With DD-RSH-CAM, we obtain for P2Cl4 in P21/c a theoretical excess of the least direct gap over the band gap by DD-RSH-CAM of 0.00 eV.

Calculations on Fe$_{2}$IrB in Cmcm with DFT-r2SCAN yield a states at Fermi level with spin-orbit coupling of 0.47 per eV per atom and a cohesive energy with spin-orbit coupling of 5.63 eV/atom.